Computed values

Q: What does r2SCAN+rVV10 give for Nd₃AsSe₃ (space group No. 214)?
A: The volume of the conventional unit cell (Z = 8) is 1712 Å³.

Q: What does HISS give for Ba₂InO₃F (space group No. 129)?
A: The volume of the conventional unit cell (Z = 2) is 239.3 Å³ and the volume per atom is 17.09 Å³.

Q: What does r2SCAN+U give for CoMn₂OsO₆ (space group No. 14)?
A: The volume of the conventional unit cell (20 atoms) is 211.6 Å³.

Q: What does r²SCAN give for MnGaH₃ (space group No. 221)?
A: The volume of the conventional unit cell is 47.50 Å³ and the number of atoms in the cell is 5.

Task: estimate the PBE+D3(BJ) result for ZrWSe2Te2 (space group P3m1).
Answer: volume of the conventional unit cell 282.2 Å³ and number of atoms in the cell 12

Task: estimate the PBEsol result for Hf₃Zr₃CN₅ (space group No. 10).
Answer: volume of the conventional unit cell 140.9 Å³ and number of atoms in the cell 12

Task: estimate the vdW-DF-cx result for TlSe-type In₀.₅Ga₀.₅Te (space group No. 140).
Answer: volume of the conventional unit cell 460.9 Å³ and number of atoms in the cell 16

Task: estimate the PBEsol result for Mg₅ZnO₆ (space group No. 12).
Answer: volume of the conventional unit cell 225.6 Å³, number of atoms in the cell 24 and volume per atom 9.399 Å³

Task: estimate the PBEsol result for LuCo (space group No. 63).
Answer: volume of the conventional unit cell 142.4 Å³ and number of formula units Z 4

Task: estimate the r²SCAN result for Sc₅NiSi₂ (space group No. 63).
Answer: volume of the conventional unit cell (Z = 4) 619.2 Å³ and volume per atom 19.35 Å³

Q: What does PBEsol give for La4O2TeS3 (space group Cm)?
A: The volume of the conventional unit cell is 463.4 Å³, the number of atoms in the cell is 20 and the volume per atom is 23.17 Å³.

Task: estimate the r²SCAN result for BaPbZr2O6 (space group Cm).
Answer: volume of the conventional unit cell 295.9 Å³, number of atoms in the cell 20 and volume per atom 14.79 Å³

Task: estimate the r²SCAN result for Zr₆Co₅Rh (space group No. 65).
Answer: volume of the conventional unit cell (Z = 2) 402.2 Å³

Q: What does SevenNet-0 (machine-learned potential) give for HCdOCl (space group No. 186)?
A: The volume of the conventional unit cell is 129.7 Å³ and the number of atoms in the cell is 8.

Task: estimate the r2SCAN+rVV10 result for AgMgAlTe3 (space group C2221).
Answer: volume of the conventional unit cell 750.2 Å³, number of formula units Z 4 and volume per atom 31.26 Å³

Q: What does r²SCAN give for titanite-type CaSi2O5 (space group C2/c)?
A: The volume of the conventional unit cell is 321.3 Å³ and the number of atoms in the cell is 32.

Task: estimate the r2SCAN+D4 result for In₅As₃S₂O (space group No. 25).
Answer: volume of the conventional unit cell 304.4 Å³ and number of atoms in the cell 11

Q: What does r²SCAN give for Au₄In₄Te₇Se (space group No. 8)?
A: The volume of the conventional unit cell is 1096 Å³ and the number of formula units Z is 2.

Task: estimate the r2SCAN+rVV10 result for PbPtS₃Te (space group No. 156).
Answer: volume of the conventional unit cell 142.0 Å³ and number of formula units Z 1

Task: estimate the PBE result for MgIn₂S₄ (space group No. 82).
Answer: volume of the conventional unit cell (14 atoms) 368.8 Å³

Task: estimate the r²SCAN result for La₄NiN (space group No. 63).
Answer: volume of the conventional unit cell (24 atoms) 632.4 Å³

Task: estimate the PBE result for Sn₅Si₃ (space group No. 156).
Answer: volume of the conventional unit cell 240.1 Å³ and number of formula units Z 1

Task: estimate the PBEsol result for BaPtGe (space group No. 198).
Answer: volume of the conventional unit cell (12 atoms) 307.0 Å³ and volume per atom 25.58 Å³

Q: What does r²SCAN give for Sc₄Pd₃Sn (space group No. 166)?
A: The volume of the conventional unit cell (hexagonal axes) is 456.0 Å³ and the number of formula units Z is 3.